DFT results

| Crystal | Symmetry | Case | Method | Remark | Surface energy [J/m2] |
|---|---|---|---|---|---|
| Sr2LaRh(11-20) slab | R3m | 10.4 Å thick | HSE03 | doubtful: it includes the strain energy of another functional's geometry | 0.49 |
| Ba2Y3Te6(10-1) slab | C2/m | - | r2SCAN+rVV10 | - | 0.46 |
| NbNi4P2 | P42/mnm | (001) surface, 5.3 Å film | SOGGA | doubtful: it includes the strain energy of another functional's geometry | 2.48 |
| Ga2BP3N8(10-10) slab | R3 | - | r2SCAN meta-GGA | may be polar | 1.86 |
| TlCu2S2(101) slab | I4/mmm | outermost layer half a plane of Tl, subsurface Cu | r2SCAN meta-GGA | - | 0.38 |
| In4S | I4/m | (121) surface | r2SCAN+rVV10 | - | 0.34 |
| CuHgSI | Pna21 | (010) surface, 4.2 Å film | DFT (PBEsol) | - | 0.21 |
| IrCo2NiGa4(10-10) slab | R-3m | 5.9 Å thick | r2SCAN meta-GGA | - | 1.74 |
| ZrFeSb(11-20) slab | P6_3mc | 8.6 Å thick | DFT (PBEsol) | doubtful | 1.72 |
| half-Heusler TaIrSn(100) slab | - | - | r2SCAN+rVV10 | - | 2.83 |
| AgIn2I3(111) slab | Pnma | - | r2SCAN+rVV10 | - | 0.23 |